Formula	Symmetry	Method	Remark	Result
mackinawite (FeS)	-	r2SCAN+rVV10	-	unit-cell volume (4 atoms) 73.44 Å³
Cd<sub>6</sub>SeS<sub>5</sub>	P-62m	DFT (LDA)	-	unit-cell volume (Z = 1) 237.2 Å³
Cd<sub>2</sub>Fe<sub>2</sub>O<sub>5</sub>	Cc	PBE+U	-	unit-cell volume 461.2 Å³; number of atoms in the cell 36
V<sub>4</sub>WRu	P4/mmm	DFT (r2SCAN)	-	unit-cell volume (Z = 1) 81.64 Å³
Mn<sub>2</sub>Mo	Fmmm	GAM	doubtful	unit-cell volume (12 atoms) 178.8 Å³
ordered Mg<sub>0.2</sub>Hg<sub>0.8</sub>S<sub>0.2</sub>Te<sub>0.8</sub>	I-4m2	DFT (r2SCAN)	-	unit-cell volume (20 atoms) 662.3 Å³
breithauptite (NiSb)	P63/mmc	DFT (r2SCAN)	-	unit-cell volume 68.46 Å³; number of formula units Z 2; volume per atom 17.11 Å³
CdAsP	I212121	hybrid DFT (HSE06)	-	unit-cell volume 287.1 Å³; number of atoms in the cell 12; volume per atom 23.92 Å³
NiAs-type TiS	-	SevenNet-l3i5 (machine-learned potential)	-	unit-cell volume 59.39 Å³; number of atoms in the cell 4
Zr8AgAuGa2	P422	SG4	-	unit-cell volume (Z = 1) 242.4 Å³
NbVO5	P21/m	PET-OMAD-S+D3(BJ) (machine-learned potential)	-	unit-cell volume (14 atoms) 161.0 Å³
C16 Zr<sub>2</sub>Fe	-	DFT (LDA)	-	unit-cell volume 209.5 Å³; number of atoms in the cell 12; volume per atom 17.46 Å³
Ta<sub>2</sub>Re	I4/mmm	HSE12	-	unit-cell volume (Z = 2) 100.3 Å³
B1 InN	-	GFN1-xTB (tight binding)	-	unit-cell volume (Z = 4) 114.9 Å³
Al<sub>2</sub>At<sub>3</sub>	I4<sub>1</sub>/amd	hybrid DFT (HSE06)	-	unit-cell volume (20 atoms) 743.6 Å³
TlYbS2	P63/mmc	DFT-PBEsol	-	unit-cell volume (Z = 2) 193.0 Å³
Au<sub>6</sub>Ge<sub>2</sub>Bi	C2/m	DFT (r2SCAN)	-	unit-cell volume 367.2 Å³; number of atoms in the cell 18
Co<sub>4</sub>PtNi	P6/mmm	PET-OMat-S (machine-learned potential)	-	unit-cell volume (6 atoms) 71.31 Å³
Y<sub>3</sub>SbTe<sub>2</sub>	Immm	hybrid DFT (HSE06)	-	unit-cell volume (12 atoms) 350.0 Å³
Hf<sub>3</sub>SnSi	Cmmm	PET-OMat-S (machine-learned potential)	-	unit-cell volume (Z = 4) 404.6 Å³; volume per atom 20.23 Å³
TbAsSe	Pnma	DFT (r2SCAN)	-	unit-cell volume 270.2 Å³; number of atoms in the cell 12
Ti<sub>4</sub>C<sub>3</sub>N	Pm-3m	GFN1-xTB (tight binding)	-	unit-cell volume (Z = 1) 77.28 Å³
NaCl-type ZrP	-	DFT-PBEsol	-	unit-cell volume (8 atoms) 143.3 Å³; volume per atom 17.92 Å³
AlGaN<sub>2</sub>	Cm	DFT (r2SCAN)	-	unit-cell volume 174.5 Å³; number of formula units Z 4